Compound  Space group  Method  Result
trigonal ordered Cd0.25Zn0.75O  P3m1  r2SCAN  root-mean-square displacement of Cd along one axis at 298 K 0.119 Å; root-mean-square displacement of Zn along one axis at 298 K 0.095 Å; root-mean-square displacement of O along one axis at 298 K 0.099 Å
tetragonal CsF2  I4/mmm  r2SCAN  root-mean-square displacement of Cs along one axis at 298 K 0.157 Å; root-mean-square displacement of F along one axis at 298 K 0.190 Å